When ZrSi2 (Cmcm) is calculated with revPBE+D3, the volume of the unit cell (Z = 4) is 189.8 Å³.
When SiSn (P63mc) is calculated with MACE-MPA-0 (machine-learned potential), the conventional cell volume is 327.8 Å³ and the number of formula units Z is 6.
When MgLaNaTeO6 (P21/m) is calculated with DFT-r2SCAN, the unit cell volume is 242.6 Å³, the number of atoms in the cell is 20 and the volume per atom is 12.13 Å³.
When Pb2GeBr6 (P-31m) is calculated with DFT (LDA), the volume of the conventional unit cell is 278.6 Å³, the number of formula units Z is 1 and the volume per atom is 30.95 Å³.
We ran PET-MAD-S 1.6 (machine-learned potential) on ReB2-type tungsten diboride (P63/mmc) and found that its conventional cell volume (6 atoms) is 56.52 Å³.
We ran DFT-r2SCAN on PbBiO5As (P-1) and found that its volume of the conventional unit cell is 258.6 Å³ and its number of formula units Z is 2.
We ran DFT-r2SCAN on InMg2PN4 (Pmn21) and found that its unit cell volume is 190.6 Å³ and its number of formula units Z is 2.
We ran DFT-r2SCAN on wurtzite lithium fluoride and found that its unit cell volume is 39.17 Å³ and its number of atoms in the cell is 4.